At the r2SCAN+SOC level, p-type carriers in orthorhombic La₂SiO₄Se (space group Pbcm, no. 57) shows a Seebeck coefficient at 300 K (doping 1e+18 per cm³) of 647 μV/K, a Seebeck coefficient at 300 K (doping 1e+19 per cm³) of 448 μV/K, a Seebeck coefficient at 300 K (doping 1e+20 per cm³) of 253 μV/K and a Seebeck coefficient at 300 K (doping 1e+21 per cm³) of 78 μV/K.

At the GGA-PBEsol level, monoclinic SrMg₂PbTe₄ (space group P2/m, no. 10) shows a mean distance from the Mg site to its 6 nearest neighbours of 2.991 Å.

According to r²SCAN, Sr2Zn4GaSi3 (space group P-4m2) has a formation energy of -0.4 eV per atom.

According to r2SCAN+rVV10, triclinic C₁₂H₁₂I₃N₂Sb (space group P1̄, no. 2) has an energy above hull of 182 meV/atom, a cohesive energy of 4.65 eV/atom, a density of 2.68 g/cm³ and a formation energy with spin-orbit coupling of -0.074 eV/atom.